Computed values

LiSrBiTe (space group I4/mmm, #139) was studied in GGA-PBE, where its mass per unit volume equals 5.92 g/cm3, its energy relative to the most stable decomposition products equals 37 meV/atom, its cohesive energy per atom equals 3.07 eV/atom and its density of states at the Fermi level equals 0.23 per eV per atom. Within r²SCAN, Pd<sub>2</sub>HgPb (space group Fm-3m, #225) is found to have a mass per unit volume of 13.70 g/cm3, an energy relative to the most stable decomposition products of 56 meV/atom, a cohesive energy per atom of 3.07 eV/atom and a density of states at the Fermi level of 0.31 per eV per atom. Within r2SCAN+U, Ac<sub>2</sub>MgVO<sub>6</sub> (space group R-3, #148) is found to have a mass per unit volume of 8.33 g/cm3 and an energy relative to the most stable decomposition products of -48 meV/atom. Within r2SCAN+rVV10, BaIBr (space group P-62m, #189) is found to have a mass per unit volume of 5.17 g/cm3, an energy relative to the most stable decomposition products of 10 meV/atom and a cohesive energy per atom of 4.06 eV/atom. In experiments on BaIBr (Pnma), the density is 5.2 g/cm³ (single crystal, Eu-doped). Ni2Mn3O6 (space group C2) was studied in r2SCAN+U, where its mass per unit volume equals 5.40 g/cm3 and its energy relative to the most stable decomposition products equals 53 meV/atom. MnF<sub>3</sub> (space group C2/c, #15) was studied in r2SCAN+U, where its mass per unit volume equals 3.67 g/cm3 and its energy relative to the most stable decomposition products equals -93 meV/atom. As measured, it has a density of 3.701 g/cm³ (monoclinic, VF3 type, powder, 291 K, X-ray diffraction). Within r²SCAN, SrRh<sub>3</sub>Cu<sub>2</sub> (space group P6/mmm, #191) is found to have a mass per unit volume of 8.69 g/cm3, a cohesive energy per atom of 4.43 eV/atom and a density of states at the Fermi level of 0.58 per eV per atom. VO (space group Cmc2<sub>1</sub>, #36) was studied in r2SCAN+U+rVV10, where its mass per unit volume equals 5.59 g/cm3. Experiment gives VO (rock-salt, Fm-3m) a density of 5.758 g/cm³ (287 K). Ti3FeBe3Si2 (space group P-62m) (no spin) was studied in r²SCAN, where its mass per unit volume equals 4.22 g/cm3, its cohesive energy per atom equals 4.78 eV/atom and its density of states at the Fermi level equals 0.465 per eV per atom. Within r²SCAN, Li<sub>2</sub>GdPt<sub>2</sub>As<sub>2</sub> (space group R-3m, #166) is found to have a mass per unit volume of 9.28 g/cm3, a cohesive energy per atom of 4.47 eV/atom and a density of states at the Fermi level of 0.17 per eV per atom. Within r2SCAN+rVV10, BaZrS3 (space group Pm-3m) is found to have a mass per unit volume of 4.28 g/cm3, an energy relative to the most stable decomposition products of 36 meV/atom and a cohesive energy per atom of 5.61 eV/atom. Within GGA-PBEsol, LiCu<sub>2</sub>TaO<sub>4</sub> (space group C2/c, #15) is found to have a mass per unit volume of 6.81 g/cm3.